Calculated properties

r2SCAN+rVV10 gives Mo2Se2Te4W (P3m1, no. 156) a distance to the next valence band of 0.17 eV.
r2SCAN meta-GGA gives Sc4Si3 (I-43d, no. 220) a plasma frequency of 0.85 eV, a rms Fermi velocity of 2.08 ×10⁵ m/s and a resistivity times mean free path of 180 ×10⁻¹⁶ Ω m².
HISS gives the (11-20) surface of Sc4InGaN2 (P-6m2) (6.4 Å film) (remark: doubtful: it includes the strain energy of another functional's geometry) a surface energy of 1.49 J/m2.
r2SCAN meta-GGA gives CuIrNi4 (C2/m, no. 12) a resistivity times mean free path along worst axis of 10.6 ×10⁻¹⁶ Ω m² and a spin polarisation of current of 40 %.
r2SCAN meta-GGA gives Au3GeSb (C2/m, no. 12) a states at the Fermi level per eV per atom of its element (Au 5d) of 0.096, a states at the Fermi level per eV per atom of its element (Ge 4s) of 0.058, a states at the Fermi level per eV per atom of its element (Ge 4p) of 0.36, a states at the Fermi level per eV per atom of its element (Sb 5s) of 0.044 and a states at the Fermi level per eV per atom of its element (Sb 5p) of 0.47.
r2SCAN+U predicts that F5Tl2V (C2/c, no. 15) has a computed band gap of 1.89 eV.
r2SCAN+U gives Cs2NpO10S2 (P21/c, no. 14) a sizes of spin moments (with spin-orbit coupling, Np) of 0.73 μB and a net spin moment (with spin-orbit coupling) of 0.93 μB per formula unit.
r2SCAN+rVV10 gives ClIORb4 (Cmcm, no. 63) an electron mass (along c) of 0.40 m_e, an electron mass (along a) of 0.40 m_e and an electron mass (along b) of 0.47 m_e.
r2SCAN meta-GGA predicts that TiPdCu4 (F-43m) has a unscreened plasma energy of free electrons of 2.73 eV, a lowest plasmon of 8.75 eV, a sunlight absorbed by an opaque piece of 39 %, a daylight through a 10 nm film of 17 % and a mean interband ε2 from 800 to 2500 nm of 47.
SCAN gives HSbTe2 (C2/m, no. 12) (remark: doubtful: the gap is so narrow that the bands may be inverted) an electron effective mass of 0.33 m_e.
r2SCAN meta-GGA gives Ca2Hg (Pnma, no. 62) a width of hyperbolic range of 0.00 eV and a mean interband ε2 from 800 to 2500 nm of 31.
r2SCAN meta-GGA predicts that LaYO3 (P-3m1) (2 + 2 superlattice) has a mean lattice thermal conductivity at 300 K of 2.988 W/(m K), a lattice thermal conductivity across the c axis at 300 K of 3.036 W/(m K), a lattice thermal conductivity along the c axis at 300 K of 2.892 W/(m K) and a mean lattice thermal conductivity at 300 K with a single isotope of each element of 2.989 W/(m K).
r2SCAN+rVV10 predicts that Ba6Te5Se (C2/m) has a bulk over shear modulus of 1.73, a longitudinal sound speed of 3.41 km/s, a transverse sound speed of 1.95 km/s, a mean sound speed of 2.17 km/s, a Debye temperature of 186 K and a minimum lattice thermal conductivity of 0.34 W/(m K).
r2SCAN+rVV10 gives ytterbium(II) bromide (Pbcn, no. 60) a bulk modulus of 30 GPa.
r2SCAN+U shifted to the HSE06 gap predicts that MnO8P2V (P21/m, no. 11) has a refractive index at 589 nm (at 42° from a) of 1.77, a refractive index at 589 nm (along b) of 1.68 and a refractive index at 589 nm (at 43° from c) of 2.58.
r2SCAN meta-GGA predicts that Ca2Au3Ga4Sn (P-4m2) has a computed band gap with spin-orbit coupling of 0.00 eV.
r2SCAN+rVV10 with HSE06 band edges gives the zinc-blende AlSb(110)/rhombohedral GeTe(11-20) heterojunction a conduction offset (film less substrate) of 0.547 eV.
r2SCAN + SOC gives BGaMg2O5 (Pbam, no. 55) a valence spin splitting of 0.00 meV, a valence spin splitting coefficient α of 0.00 eV Å, a conduction spin splitting of 0.00 meV and a conduction spin splitting coefficient α of 0.00 eV Å.
r2SCAN meta-GGA predicts that LaAu6Al4 (P-6m2) has a shear modulus of 39.4 GPa, a Young's modulus of 107 GPa, a Poisson ratio of 0.35, a density of 11.7 g/cm³, a hydrostatic bulk modulus of 121 GPa and a universal anisotropy index of 0.08.
r2SCAN+U predicts that pyrochlore Lu2V2O7 (Fd-3m) has a volume of 11.0 Å³/atom.
HSE06 hybrid DFT gives boron replacing germanium in low-temperature Ge3Ru2 (site 8d at 0.17 0.07 0.59) a transition level above valence band (0/-1) of 0.00 eV and a transition level below conduction band (0/-1) of 0.87 eV.
r2SCAN meta-GGA predicts that BaBiGePt2 (P21/m, no. 11) has a states at the Fermi level of 0.34 per eV per atom.
r2SCAN meta-GGA gives Nb2Pd3Pt3 (C222, no. 21) a mean distance from Pt to its 12 nearest neighbours of 2.798 Å.
a model fitted to full electron-phonon transport (PBEsol, on bands fitted to HSE06's) gives NdInO3 (Pnma) a best power factor with electrons, as a mean over directions, by a model fitted to full matrix elements of 2.4 μW/(cm K²).
r2SCAN+rVV10 with HSE06 band edges predicts that the rhombohedral InSe(0001)/orthorhombic AlInN2(110) [wurtzite (10-10)] heterojunction has a valence offset (film less substrate) of 0.16 eV and a conduction offset (film less substrate) of -1.23 eV.
r2SCAN+rVV10 predicts that CrMn4Te8 (C2/m, no. 12) has a magnetisation of 0.63 T and a spin polarisation at Fermi level of 91 %.
r2SCAN meta-GGA gives AgO13Sb5 (Cmcm, no. 63) (at 600 K) a lattice thermal conductivity within one 100 nm grain (a) of 2.3 W/(m K), a lattice thermal conductivity within one 100 nm grain (b) of 1.8 W/(m K) and a lattice thermal conductivity within one 100 nm grain (c) of 1.3 W/(m K).
r2SCAN meta-GGA predicts that SrMg2SnGe (I4mm) has a volume of 25.6 Å³/atom.
r2SCAN with HSE06 band edges predicts that Cr on Al's site in Al4GeO8 (C2/m) (site 4i at 0.46 0 0.29) has a transition level above valence band (0/-1) of 4.61 eV and a transition level below conduction band (0/-1) of 1.34 eV.
HSE06 hybrid DFT gives Cl on O's site in K4B10O15(OH)4 (C2/c) (site 8f at 0.02 0.21 0.63) a transition level above valence band (+1/-1) of 4.86 eV and a transition level below conduction band (+1/-1) of 2.15 eV.
HSE06 hybrid DFT gives Li2PbBeO4 (I-4) a computed least direct gap of 3.10 eV, a computed band gap with spin-orbit coupling of 3.10 eV and a computed least direct gap with spin-orbit coupling of 3.10 eV.
r2SCAN meta-GGA gives Ag4CdSi2S7 (Cc) a shear modulus of 15.5 GPa, a Young's modulus of 42.2 GPa, a Poisson ratio of 0.36, a density of 4.49 g/cm³, a hydrostatic bulk modulus of 51.0 GPa and a universal anisotropy index of 0.28.